Calculated properties

Li4LaCu3F12 (Im-3) by r²SCAN+U -> interband ε_2 at 3 eV 0.05, interband ε_2 at 5 eV 0.63
MgP4Te (P21) by HSE06 -> theoretical smallest direct band-gap energy E_g,dir 0.68 eV, theoretical energy gap including spin-orbit interaction 0.68 eV
CaAl2SiN4 (Pmn21) by r2SCAN -> main Raman peak position 497 cm^-1, area fraction of the most intense Raman line in per cent 12, Raman efficiency (strongest line) 16 ×10⁻⁹ per cm per sr, Raman efficiency summed over all modes 130 ×10⁻⁹ per cm per sr, average ion-clamped dielectric constant 4.43
Fm-3m LaMg3 (111)/P6322 BaAl2O4 (0001) interface by r²SCAN+rVV10 (remark: this method failed a lab check: work of separation) -> work of separation W_sep 2.57 J m-2
TlAuBr6 (P-1) by r²SCAN+rVV10 shifted to the HSE06 gap -> theoretical E_onset − E_g 0.23 eV, optical absorption edge at 10 μm⁻¹ (direct transitions only) 2.37 eV, direct-transition absorption coefficient α(589 nm) 0.059 per μm, ideal PCE at 0.5 μm absorber thickness (direct transitions only) 16.5 %
palladium ditelluride (Pnnm), in the NiTe2 lattice by optB88-vdW -> wavenumber of the lowest-lying optical phonon at the Brillouin zone centre (negative if imaginary) 18.99 cm^-1
interface of InxGa1−xAs (x = 0.75) with InAs, pseudomorphic on InAs(001) by HSE06 with spin–orbit coupling -> conduction band offset (second layer relative to the first layer) -0.002 eV, valence band offset (first layer relative to the second layer) 0.077 eV, theoretical energy gap of the first layer 0.226 eV, theoretical energy gap of the second layer 0.300 eV
IrZn4 (C2/c) by r2SCAN -> DOS at E_F 0.33 per eV per atom